Simulation summary

r2SCAN with spin–orbit coupling gives free carriers (electrons) in CaB6 (Pm-3m, No. 221) (remark: The undoped crystal's own electrons and holes change the coefficient by 10 μV/K or more up to 10²⁰ per cm³ at 300 K, up to 10²⁰ at 600 K and up to 10²⁰ at 900 K, and the second set's often at heavier doping and lower temperature too. Those values, of which some even have their sign reversed, hang on the overlap, and on giving electrons and holes the same relaxation time. r2SCAN can close a real gap. HSE06 gives these bands a gap of 0.37 eV) a Seebeck coefficient (1e+18 cm⁻³ doping, 600 K) of 17 uV/K, a Seebeck coefficient (1e+19 cm⁻³ doping, 600 K) of 7 uV/K, a Seebeck coefficient (1e+20 cm⁻³ doping, 600 K) of -70 uV/K and a Seebeck coefficient (1e+21 cm⁻³ doping, 600 K) of -39 uV/K.

HSE06 with spin–orbit coupling predicts that electrons in Ag2HgGeS4 (I-42m) has a Seebeck coefficient (1e+18 cm⁻³ doping, 600 K) of -352 uV/K, a Seebeck coefficient (1e+19 cm⁻³ doping, 600 K) of -169 uV/K and a Seebeck coefficient (1e+20 cm⁻³ doping, 600 K) of -55 uV/K.

r2SCAN with spin–orbit coupling predicts that electrons in alpha-Ga2O3 (R-3c) has a Seebeck coefficient (1e+18 cm⁻³ doping, 600 K) of -407 uV/K, a Seebeck coefficient (1e+19 cm⁻³ doping, 600 K) of -217 uV/K and a Seebeck coefficient (1e+20 cm⁻³ doping, 600 K) of -72 uV/K.

r2SCAN with spin–orbit coupling gives free carriers (electrons) in forsterite (Mg2SiO4) a Seebeck coefficient (1e+18 cm⁻³ doping, 600 K) of -474 uV/K, a Seebeck coefficient (1e+19 cm⁻³ doping, 600 K) of -279 uV/K and a Seebeck coefficient (1e+20 cm⁻³ doping, 600 K) of -111 uV/K.

HSE06 with spin–orbit coupling predicts that free holes in PdB2O4 (I-42d, No. 122) has a Seebeck coefficient (1e+18 cm⁻³ doping, 600 K) of 744 uV/K, a Seebeck coefficient (1e+19 cm⁻³ doping, 600 K) of 545 uV/K, a Seebeck coefficient (1e+20 cm⁻³ doping, 600 K) of 347 uV/K and a Seebeck coefficient (1e+21 cm⁻³ doping, 600 K) of 149 uV/K.

HSE06 with spin–orbit coupling gives free holes in Ba5Ta4O15 (P-3m1, No. 164) a Seebeck coefficient (1e+18 cm⁻³ doping, 600 K) of 732 uV/K, a Seebeck coefficient (1e+19 cm⁻³ doping, 600 K) of 534 uV/K, a Seebeck coefficient (1e+20 cm⁻³ doping, 600 K) of 339 uV/K and a Seebeck coefficient (1e+21 cm⁻³ doping, 600 K) of 168 uV/K.

r2SCAN with spin–orbit coupling gives free carriers (electrons) in BeCdSi2P4 (I-4, No. 82) a Seebeck coefficient (1e+18 cm⁻³ doping, 600 K) of -612 uV/K, a Seebeck coefficient (1e+19 cm⁻³ doping, 600 K) of -415 uV/K, a Seebeck coefficient (1e+20 cm⁻³ doping, 600 K) of -226 uV/K and a Seebeck coefficient (1e+21 cm⁻³ doping, 600 K) of -86 uV/K.

HSE06 with spin–orbit coupling predicts that free holes in SrBr2·H2O (Pnma, No. 62) has a Seebeck coefficient (1e+18 cm⁻³ doping, 600 K) of 653 uV/K, a Seebeck coefficient (1e+19 cm⁻³ doping, 600 K) of 456 uV/K, a Seebeck coefficient (1e+20 cm⁻³ doping, 600 K) of 264 uV/K and a Seebeck coefficient (1e+21 cm⁻³ doping, 600 K) of 109 uV/K.

HSE06 with spin–orbit coupling gives free holes in PbTaF7 (P2_1/m, No. 11) a Seebeck coefficient (1e+18 cm⁻³ doping, 600 K) of 744 uV/K, a Seebeck coefficient (1e+19 cm⁻³ doping, 600 K) of 545 uV/K, a Seebeck coefficient (1e+20 cm⁻³ doping, 600 K) of 347 uV/K and a Seebeck coefficient (1e+21 cm⁻³ doping, 600 K) of 154 uV/K.

HSE06 with spin–orbit coupling predicts that free carriers (electrons) in SrAg2SnS4 (I222, No. 23) has a Seebeck coefficient (1e+18 cm⁻³ doping, 600 K) of -432 uV/K, a Seebeck coefficient (1e+19 cm⁻³ doping, 600 K) of -240 uV/K and a Seebeck coefficient (1e+20 cm⁻³ doping, 600 K) of -85 uV/K.

r2SCAN with spin–orbit coupling gives free holes in BaY2Si3O10 (P2_1/m, No. 11) (remark: The holes are so heavy that they may hop rather than move in bands, which the calculation assumes) a Seebeck coefficient (1e+18 cm⁻³ doping, 600 K) of 787 uV/K, a Seebeck coefficient (1e+19 cm⁻³ doping, 600 K) of 589 uV/K, a Seebeck coefficient (1e+20 cm⁻³ doping, 600 K) of 390 uV/K and a Seebeck coefficient (1e+21 cm⁻³ doping, 600 K) of 193 uV/K.

HSE06 hybrid DFT predicts that free holes in Ba2NdBiO6 (C2/m, No. 12) has a Seebeck coefficient (1e+18 cm⁻³ doping, 600 K) of 824 uV/K, a Seebeck coefficient (1e+19 cm⁻³ doping, 600 K) of 626 uV/K, a Seebeck coefficient (1e+20 cm⁻³ doping, 600 K) of 428 uV/K and a Seebeck coefficient (1e+21 cm⁻³ doping, 600 K) of 236 uV/K.

r2SCAN with spin–orbit coupling predicts that free carriers (electrons) in LaAgOTe (P4/nmm, No. 129) has a Seebeck coefficient (1e+18 cm⁻³ doping, 600 K) of -746 uV/K, a Seebeck coefficient (1e+19 cm⁻³ doping, 600 K) of -548 uV/K, a Seebeck coefficient (1e+20 cm⁻³ doping, 600 K) of -351 uV/K and a Seebeck coefficient (1e+21 cm⁻³ doping, 600 K) of -164 uV/K.

r2SCAN with spin–orbit coupling predicts that free holes in BaCeO3 (Imma, No. 74) has a Seebeck coefficient (1e+18 cm⁻³ doping, 600 K) of 696 uV/K, a Seebeck coefficient (1e+19 cm⁻³ doping, 600 K) of 499 uV/K, a Seebeck coefficient (1e+20 cm⁻³ doping, 600 K) of 311 uV/K and a Seebeck coefficient (1e+21 cm⁻³ doping, 600 K) of 162 uV/K.

HSE06 with spin–orbit coupling predicts that free carriers (electrons) in Sr4Hf3O10 (I4/mmm, No. 139) has a Seebeck coefficient (1e+18 cm⁻³ doping, 600 K) of -534 uV/K, a Seebeck coefficient (1e+19 cm⁻³ doping, 600 K) of -337 uV/K, a Seebeck coefficient (1e+20 cm⁻³ doping, 600 K) of -154 uV/K and a Seebeck coefficient (1e+21 cm⁻³ doping, 600 K) of -64 uV/K.

HSE06 with spin–orbit coupling gives free holes in ordered Hg0.5Cd0.5S (P-4m2, No. 115) a Seebeck coefficient (1e+18 cm⁻³ doping, 600 K) of 670 uV/K, a Seebeck coefficient (1e+19 cm⁻³ doping, 600 K) of 472 uV/K, a Seebeck coefficient (1e+20 cm⁻³ doping, 600 K) of 278 uV/K and a Seebeck coefficient (1e+21 cm⁻³ doping, 600 K) of 109 uV/K.